* Ca2MnWN4 (Pmn21): r²SCAN shifted to the HSE06 gap photon energy hν at the 1 per micron onset of direct absorption 3.17 eV, computed energy difference ΔE (absorption onset minus band gap) 0.11 eV, photon energy hν at the 10 per micron onset of direct absorption 3.24 eV, α at 589 nm (direct transitions only) 0.00 per μm, ideal solar cell efficiency η (thickness L = 0.5 μm, direct absorption) 2.9 %
* MnCo2Al2B (P63/mmc): r2SCAN net magnetization 0.77 Bohr magnetons per atom